Calculated properties

Crystal & Space group & Case & Functional & Remark & Result & measured \\
\hline
tetragonal strontium zirconate & #140 & 12 GPa & DFT (LDA) & - & electron effective mass 0.72 m0 & - \\
AcNiF6 & C2/m & - & r2SCAN+U & - & per-atom electron population of the occupied Ni(3d) states 7.9; mean energy of the filled nickel 3d states measured from the valence band edge -3.42 eV; per-atom electron population of the occupied Ac(6d) states 0.8; mean energy of the filled actinium 6d states measured from the valence band edge -3.55 eV; per-atom electron population of the occupied Ac(5f) states 0.3; mean energy of the filled actinium 5f states measured from the valence band edge -3.18 eV & - \\
orthorhombic-I zirconia & #61 & - & DFT (r2SCAN) & - & bulk elastic modulus 225 GPa & bulk modulus = 220 GPa (high-pressure orthorhombic-I, powder, isothermal, zero-pressure value from 10-25 GPa data, derivative assumed 5, static compression) \\
copper molybdate-III & - & ε$_{biax}$ = -3% in the (010) plane & DFT-PBEsol & not the ground state; doubtful & lowest optical phonon frequency at Γ (imaginary shown as negative) 111.4 1/cm & - \\
BaLa$_2$ZnS$_5$ & #140 & - & GW (G₀W₀@r2SCAN) & - & calculated smallest valence-to-conduction band separation at the same k-point 2.70 eV; spectral weight of the quasiparticle peak at the VBM 0.77; spectral weight of the quasiparticle peak at the CBM 0.79; calculated E$_{gap}$ with SO coupling 2.70 eV; calculated direct gap E$_g$,dir with spin-orbit coupling included 2.70 eV & - \\
PtPb$_2$ & #140 & (100) surface plane & DFT-PBEsol & - & work function 3.72 eV & - \\
silica & #141 & - & HSE06+BSE & - & electron–hole binding energy of the lowest direct excitonic state 0.729 eV; real part of the complex refractive index at 589 nm with excitonic effects 1.739 & SiO2 (amorphous): refractive index = 1.458 (visible); SiO2 (α-quartz, P3121): exciton binding energy = 0.6 eV (single crystal, approximate, absorption edge minus first exciton peak) \\
theta-TaN & P-6m2 & - & HSE06 + SOC & - & Seebeck tensor component S$_{aa}$ at 300 K without doping -9 μV/K; Seebeck tensor component S$_{aa}$ at 600 K without doping 18 μV/K; Seebeck tensor component S$_{aa}$ at 900 K without doping 41 μV/K; thermoelectric power of the undoped crystal parallel to the c axis at 300 K 24 μV/K; thermoelectric power of the undoped crystal parallel to the c axis at 600 K 54 μV/K; thermoelectric power of the undoped crystal parallel to the c axis at 900 K 72 μV/K & - \\
Sr$_2$TaNO$_3$ & #71 & 4 GPa & hybrid DFT (HSE06) & - & calculated bandgap 1.75 eV & - \\
MgInSb & #62 & - & r2SCAN+rVV10 & - & C$_{44}$ 32.3 GPa; C$_{55}$ 21.5 GPa; C$_{66}$ 23.2 GPa & - \\
HgInZrI$_6$ & #149 & - & hybrid DFT (HSE06) & - & maximum absolute local magnetic moment on In (atomic-sphere integration) 0.24 μ_B; maximum absolute local magnetic moment on Zr (atomic-sphere integration) 0.20 μ_B & - \\
Nb$_{12}$In$_3$Sb & #47 & - & DFT (r2SCAN) & - & saturation magnetization 0.067 T; Fermi-level spin polarization 5 % & - \\
Pu$_2$SeCl$_2$ & #166 & - & r2SCAN+rVV10 & - & average volume per atom 26.3 Å^3/atom & - \\
Zn3In4 & P6/mmm & - & DFT (r2SCAN) & - & density of states at the Fermi energy 0.34 per eV per atom & - \\
Ti2SiN & P63/mmc & - & DFT (r2SCAN) & - & heat of formation -1.31 eV per atom & - \\
TaFeSi & #62 & - & r2SCAN+rVV10 & - & mean density of states in a window of roughly ±0.4 eV centred on E$_F$ 0.638 states/eV per atom & - \\
Sc$_5$PSe$_4$ & #87 & 4 GPa & SevenNet-l3i5 (machine-learned potential) & - & average volume per atom 19.4 Å^3/atom & - \\
HfZrPt$_{12}$In$_2$ & #139 & - & hybrid DFT (HSE06) & - & average volume per atom 16.1 Å^3/atom & - \\
LiSr2YTe4 & P2/m & - & r2SCAN+rVV10 & - & per-atom electron population of the occupied Y(4d) states 1.8; per-atom electron population of the occupied Te(5s) states 1.8; mean energy of the filled tellurium 5s states measured from the valence band edge -10.14 eV; per-atom electron population of the occupied Te(5p) states 5.1; mean energy of the filled tellurium 5p states measured from the valence band edge -1.71 eV & - \\
TiWP & P-62m & - & DFT (r2SCAN) & - & mean Bader atomic volume of titanium 9.5 Å³; mean Bader atomic volume of tungsten 16.7 Å³; mean Bader atomic volume of phosphorus 16.6 Å³ & - \\
CrNi$_5$As & #123 & - & DFT (r2SCAN) & - & per-atom electron population of the occupied Cr(3d) states 5.1; occupied Cr 3d band center relative to the Fermi level -2.32 eV; per-atom electron population of the occupied Ni(3d) states 8.9; occupied Ni 3d band center relative to the Fermi level -2.18 eV; per-atom electron population of the occupied As(4s) states 1.6; occupied As 4s band center relative to the Fermi level -12.73 eV & - \\
RuRh & #129 & - & DFT (r2SCAN) & - & ρ$_{ab}$ (phonon-limited, 300 K) 8.232 uOhm cm; phonon contribution to the c-axis resistivity at 300 K 10.72 uOhm cm; λ$_e$-ph 0.604; electronic mean free path ℓ at 300 K 5.514 nm & - \\
OsSb6O12 & R-3 & - & r2SCAN+rVV10 & - & mean density of states in a window of roughly ±0.4 eV centred on E$_F$ 0.320 states/eV per atom & - \\
Bi$_{14}$O$_{16}$(SO$_2$)(SO$_4$)$_4$ & #5 & - & r2SCAN+rVV10 & - & average volume per atom 14.8 Å^3/atom & - \\